First-principles data

At the MS-PBEl level, WVB4 (space group Pmmm) ([100] axis strained uniaxially by -2%) shows a density of states within about 0.2 eV of the Fermi energy of 0.418 states/eV per atom. At the HSE06+D3 level, Mg5GeS6 (space group P-3m1) shows an E_f of -1.4 eV per atom. According to r²SCAN with HSE06 band edges, S on O's site in Sr3O(CO4) (space group I4/mcm) (site 16l at 0.12 0.62 0.33) has a (+3/+2) triple donor level above the valence band of 0.69 eV, a (+3/+2) triple donor level below the conduction band of 5.89 eV, a (+2/0) transition level above the valence band of 1.80 eV, a (+2/0) transition level below the conduction band of 4.78 eV, a (0/-2) transition level above the valence band of 5.33 eV and a (0/-2) transition level below the conduction band of 1.26 eV. At the r²SCAN+U level, SnUCl6 (space group P-31c) shows an electron DOS mass m_de of 8.7 mₑ, a N_c at 300 K of 6.4e+20 cm⁻³, a separation between the lowest conduction band and the next one of the same spin of 0.00 eV, an energy separation to the opposite-spin conduction band minimum of 1.01 eV, a hole effective mass of 1.3 mₑ and a hole density-of-states effective mass of 0.88 mₑ. At the r²SCAN with spin–orbit coupling level, CrScCsCl6 (space group C2) shows a magnetic anisotropy constant K of 0.20 MJ/m³, a MCA energy of 0.35 meV per magnetic atom and a spin contribution to the magnetization of 0.17 T. At the HSE06 level, ZnYPO (space group P4/nmm) shows a net magnetization of 0.0 μB per atom. At the BEEF-vdW level, RuNbC (space group P3m1) shows a volume per atom of 13 Å³ per atom. At the r2SCAN level, SnTi4SbN2 (space group P-6m2) shows a color coordinate L* of 77, an a* coordinate in CIELAB color space of 1, a b* of 1 and a CIELAB chroma of 2. At the r2SCAN level, AlFe9La2 (space group Cmmm) shows an intraband plasma frequency of 3.01 eV, an rms electron group velocity at E_F of 2.53 ×10⁵ m/s, a figure of merit ρ_0λ of 17.7 ×10⁻¹⁶ Ω m², a minimum plasma energy ħω_p of 2.86 eV, a ħω_p (max) of 3.13 eV and a resistivity × MFP along the best axis of 15.3 ×10⁻¹⁶ Ω m². According to r²SCAN+rVV10, CuCeBaSe2S (space group Cmcm) has an electron DOS mass m_de of 0.64 mₑ, a N_c at 300 K of 1.3e+19 cm⁻³, a separation between the lowest conduction band and the next one of the same spin of 0.42 eV, a hole density-of-states effective mass of 29 mₑ, an effective valence band density of states (300 K) of 3.9e+21 cm⁻³ and a ΔE to next VB (same spin) of 0.00 eV. At the r²SCAN with HSE06 band edges level, Al_Ti in TiGeO4 (space group P2_1/c) (remark: further charges may be stable) shows a (0/-1) acceptor level above the valence band of 0.41 eV and a (0/-1) acceptor level below the conduction band of 2.81 eV. According to perturbation theory (r²SCAN), sulvanite NbCu3Te4 (temperature: 600, bands: hse06, carriers: electrons, doping: 19) has an electronic dielectric constant supplied to AMSET of 9.0. At the r2SCAN level, NpSc3S6 (space group P2_1/m) shows a mean Bader atomic volume of scandium of 10.3 Å3, a mean Bader atomic volume of neptunium of 19.7 Å3 and a mean Bader atomic volume of sulfur of 26.1 Å3. At the r2SCAN level, Au4YGd3 (space group Pmm2) shows an E_f of -0.9 eV per atom. At the r²SCAN+U level, Ni2MgAsO6 (space group P1) (temperature: 600 K) shows a median mean free path of heat-carrying phonons of 24 nm, a median heat-carrier speed of 4.1 km/s and a median lifetime of heat-carrying phonons of 5.0 ps. At the r2SCAN level, PbNiLuLi (space group F-43m) ((001) plane strained biaxially by +1%) shows a calculated energy gap of 0.3 eV.